Simulation summary

[r²SCAN+rVV10] C9H25IN3NaO in #12: quadrupole coupling size (O) = 8.44 MHz, highest NQR line (O) = 2.30 MHz, field gradient Vzz (I) = -6.03 ×10²¹ V/m², field gradient's asymmetry (I) = 0.25, quadrupole coupling size (I) = 100 MHz, highest NQR line (I) = 29.7 MHz
[r²SCAN] InMgSn2Sr in #119: quadrupole coupling size (Mg) = 1.28 MHz, highest NQR line (Mg) = 0.385 MHz, field gradient Vzz (In) = 3.68 ×10²¹ V/m², field gradient's asymmetry (In) = 0.00, quadrupole coupling size (In) = 68.7 MHz, highest NQR line (In) = 11.5 MHz